{"formula": "CoSb2O3Br2", "sg": "P-1", "xc": "r²SCAN+U+rVV10", "incompressibility [GPa]": 28}